DFT results

Task: estimate the r2SCAN meta-GGA result for Pd4Pt5Cu (P4/mmm).
Answer: shortest Pt–Cu bond length 2.64 Å, nearest-neighbour spacing d(Pd–Pd) 2.76 Å and nearest-neighbour spacing d(Pt–Pt) 2.76 Å

Q: What does r2SCAN+rVV10 give for Cs3DySe6Sm2 (C2/m)?
A: The shortest Dy–Se bond length is 2.89 Å, the shortest Sm–Se bond length is 2.94 Å and the shortest Cs–Se bond length is 3.56 Å.

Task: estimate the r2SCAN meta-GGA result for Co2FeMnP2 (Pmc21).
Answer: shortest Co–P bond length 2.11 Å, shortest Fe–P bond length 2.17 Å and shortest Mn–P bond length 2.43 Å

Q: What does r2SCAN+rVV10 give for SrPb3Sn2Se6 (C2/m)?
A: The shortest Sn–Se bond length is 3.00 Å, the shortest Pb–Se bond length is 3.05 Å and the shortest Sr–Se bond length is 3.06 Å.

Q: What does r2SCAN meta-GGA give for Fe3Co4 (I4/mmm)?
A: The shortest Fe–Co bond length is 2.43 Å.

Task: estimate the r2SCAN meta-GGA result for RbCoH3 (P63/mmc).
Answer: shortest Co–H bond length 1.68 Å and shortest Rb–H bond length 2.97 Å

Task: estimate the r2SCAN meta-GGA result for CuMn2Pd6 (Fmmm).
Answer: shortest Mn–Pd bond length 2.61 Å and shortest Pd–Cu bond length 2.64 Å

Task: estimate the r2SCAN meta-GGA result for BIr2RuY (P4/mmm).
Answer: shortest Ir–B bond length 2.08 Å, shortest Ru–B bond length 2.12 Å and shortest Y–Ru bond length 2.94 Å

Q: What does r2SCAN meta-GGA give for Ca2Ga4Ir3Rh (P-4m2)?
A: The shortest Ir–Ga bond length is 2.47 Å, the shortest Rh–Ga bond length is 2.47 Å and the shortest Ca–Rh bond length is 3.21 Å.

Task: estimate the r2SCAN meta-GGA result for dibarium silicide (Fm-3m).
Answer: shortest Ba–Si bond length 3.46 Å

Task: estimate the r2SCAN meta-GGA result for C2Mn3 (R-3c).
Answer: shortest Mn–C bond length 1.95 Å

Q: What does r2SCAN+rVV10 give for α-vanadium(V) oxide (Pmmn)?
A: The shortest V–O bond length is 1.58 Å.

Q: What does r2SCAN meta-GGA give for WPt9Cu2 (P4/mmm)?
A: The shortest Pt–Cu bond length is 2.71 Å, the nearest-neighbour spacing d(Pt–Pt) is 2.74 Å and the shortest W–Pt bond length is 2.74 Å.

Task: estimate the r2SCAN meta-GGA result for F5GaNa2 (Cmcm).
Answer: shortest Ga–F bond length 1.84 Å and shortest Na–F bond length 2.20 Å

Task: estimate the r2SCAN meta-GGA result for lanthanum fluoride molybdate (P21/c).
Answer: shortest Mo–O bond length 1.73 Å and shortest La–F bond length 2.34 Å

Q: What does r2SCAN+rVV10 give for Br4PuTl (C2/m)?
A: The shortest Pu–Br bond length is 2.82 Å and the shortest Tl–Br bond length is 3.31 Å.

Task: estimate the r2SCAN+U result for MnFeV4O12 (C2).
Answer: shortest V–O bond length 1.65 Å, shortest Fe–O bond length 2.06 Å and shortest Mn–O bond length 2.08 Å

Q: What does r2SCAN+rVV10 give for Ag3SbTe3 (R-3)?
A: The shortest Ag–Te bond length is 2.81 Å and the shortest Sb–Te bond length is 3.05 Å.

Q: What does r2SCAN+rVV10 give for PS5TaTl (C2/m)?
A: The shortest P–S bond length is 1.98 Å, the shortest Ta–S bond length is 2.35 Å and the shortest Tl–S bond length is 3.18 Å.

Task: estimate the r2SCAN+rVV10 result for Ca2IrSi (R3m).
Answer: shortest Ir–Si bond length 2.35 Å, shortest Ca–Ir bond length 3.08 Å and shortest Ca–Si bond length 3.08 Å

Task: estimate the r2SCAN meta-GGA result for ClO3SeTm (Pnma).
Answer: shortest Se–O bond length 1.67 Å, shortest Tm–O bond length 2.16 Å and shortest Tm–Cl bond length 2.68 Å

Q: What does r2SCAN meta-GGA give for AsNi4Sb (Imma)?
A: The shortest Ni–As bond length is 2.29 Å and the shortest Ni–Sb bond length is 2.54 Å.

Q: What does r2SCAN meta-GGA give for Cu2NbSi4Ti (P4mm)?
A: The shortest Cu–Si bond length is 2.39 Å, the nearest-neighbour spacing d(Si–Si) is 2.52 Å, the shortest Ti–Si bond length is 2.61 Å and the shortest Nb–Si bond length is 2.65 Å.

Q: What does r2SCAN meta-GGA give for InLa2LiS5 (Cmc21)?
A: The shortest Li–S bond length is 2.33 Å, the shortest In–S bond length is 2.45 Å and the shortest La–S bond length is 2.94 Å.